{"compound": "vlodavetsite (Ca2Al(SO4)2ClF2·4H2O)", "system": "(101) face, terminated by a half layer of Cl, with H beneath, from the bulk band edges", "method": "hybrid DFT (HSE06)", "CBM depth below vacuum [eV]": 1.17}
{"compound": "wurtzite-derived Mg2SbN3", "method": "DFT (r2SCAN)", "remark": "signs depend on the cell's orientation", "piezoelectric coefficient e15 [C m⁻²]": -0.31, "piezoelectric coefficient e24 [C m⁻²]": -0.28, "piezoelectric coefficient e31 [C m⁻²]": -0.53, "piezoelectric coefficient e32 [C m⁻²]": -0.58, "piezoelectric coefficient e33 [C m⁻²]": 1.39}